* KCuF3 [P4/mbm]: DFT-r2SCAN vibrational free energy F_vib at T = 50 K 41 meV atom⁻¹, vibrational free energy F_vib at T = 100 K 38 meV atom⁻¹, vibrational free energy F_vib at T = 200 K 23 meV atom⁻¹, vibrational free energy F_vib at T = 298 K -3 meV atom⁻¹, vibrational free energy F_vib at T = 600 K -121 meV atom⁻¹, vibrational free energy F_vib at T = 1000 K -336 meV atom⁻¹
* SrCaZnAs2 [Cmc21]: r2SCAN+rVV10 vibrational free energy F_vib at T = 50 K 27 meV atom⁻¹, vibrational free energy F_vib at T = 100 K 22 meV atom⁻¹, vibrational free energy F_vib at T = 200 K 1 meV atom⁻¹, vibrational free energy F_vib at T = 298 K -32 meV atom⁻¹, vibrational free energy F_vib at T = 600 K -175 meV atom⁻¹, vibrational free energy F_vib at T = 1000 K -425 meV atom⁻¹